YAgO2 (space group P63/mmc)
functional: DFT-r2SCAN
Frohlich mass (electron): 0.67 m_e